- Ca₂ZnBiAs (space group P2₁/m): r²SCAN+rVV10 quadrupole coupling size (Bi) 129 MHz, highest NQR line (Bi) 20.9 MHz, field gradient Vzz (As) 9.13 ×10²¹ V/m², field gradient's asymmetry (As) 0.61, quadrupole coupling size (As) 68.7 MHz, highest NQR line (As) 36.4 MHz
- α-trizinc divanadate: HSE06 hybrid DFT electronic permittivity 4.23, refractive index 2.06, birefringence 0.026, reflectance below the gap 0.119, electronic polarisability 17.8 Å³ per formula unit
- K₆Na₃AlSb₄ (space group P6₃/mmc): r²SCAN+rVV10 shifted to the HSE06 gap refractive index at long wavelengths 2.60, electronic permittivity 6.78, refractive index at 589 nm 3.46, birefringence at long wavelengths 0.277, birefringence at 589 nm 0.623, onset of direct absorption at 1 per μm 1.61 eV
- AgSeH (space group Aem2): r2SCAN meta-GGA r2SCAN gap without the coupling 1.29 eV
- Mg₂Cd₃Se₃Te₂ (space group R3m): DFT-LDA calculated band gap 0.3 eV
- cubic Pt(111)/hexagonal InN(0001)A stack: r²SCAN+rVV10 shortest distance across 1.96 Å, interface dipole 0.748 eV
- Fe₃B₄ (space group Immm): r2SCAN meta-GGA bulk modulus 265 GPa
- KHgAsO₄ (space group I4̄): r2SCAN meta-GGA calculated least direct gap with spin-orbit coupling 2.56 eV
- CaTa2O6 (space group Pnma): DFT (PBE) formation energy -3.0 eV per atom
- La6CoAg2 (space group P21/c): r2SCAN meta-GGA net magnetic moment 0.0 μB per atom
- MgCdTe2 (space group Cm), Li on Cd's site, site 2a at 0.5 0 0.5, in the growth that favours it most: r²SCAN+rVV10 with HSE06 band edges (remark: further charges may be stable) formation energy with Fermi level at valence band top (charge +1) 1.31 eV, formation energy with Fermi level at valence band top (charge 0) 1.15 eV, formation energy with Fermi level at valence band top (charge -1) 1.40 eV
- NASICON-type AgSn₂(PO₄)₃, (101̄4) slab, O termination above O and Sn: r2SCAN meta-GGA surface energy 1.0 J/m²
- Cs2AgHgF6 (space group I4/mmm): r2SCAN meta-GGA largest spin moment within a sphere 0.52 μB
- BaCoZnAs₂ (space group I4̄m2), (102) slab: DFT (PBEsol) surface energy 0.7 J/m²
- LaIrSi (space group P2₁/c): r2SCAN meta-GGA states at the Fermi level per eV per atom of its element (La 5d) 0.41, states at the Fermi level per eV per atom of its element (La 4f) 0.060, states at the Fermi level per eV per atom of its element (Ir 5d) 0.22, states at the Fermi level per eV per atom of its element (Si 3p) 0.21
- Tl₂PbNpI₈ (space group P2/m): r²SCAN+U energy above hull 60 meV/atom, density 5.42 g/cm³